Calculated properties

With MACE-MPA-0 (machine-learned potential), we obtain for Fe2RhAu5Al4 (space group I4/mmm) a volume of the conventional unit cell (24 atoms) of 369.2 Å³ and a volume per atom of 15.38 Å³. Calculations on hexagonal AsC2GeW4 (space group #187) with DFT-PBEsol yield a volume of the unit cell (8 atoms) of 105.4 Å³ and a volume per atom of 13.18 Å³.